Calculated properties

Formula, Space group, System, Theory, Remark, Defect formation energy [eV]
In2CrMnO6, P1, "neutral O vacancy (site 2 of 6), 30-atom cell, from the pure elements", r2SCAN+rVV10, -, 4.54
MgCd2Zn3O6, #6, "H_i (q = 0) center, 24-site supercell, all Δμ = 0 relative to the elemental phases", vdW-DF-cx, doubtful: it includes the strain energy of another functional's geometry, 0.53
BiWO2, R-3m, "neutral Bi vacancy, Bi-rich", r2SCAN+U, -, -0.15
MgMnAu14, #123, "H_i (q = 0) center, 32-site supercell, all Δμ = 0 relative to the elemental phases", r2SCAN+rVV10, doubtful: it includes the strain energy of another functional's geometry, 1.02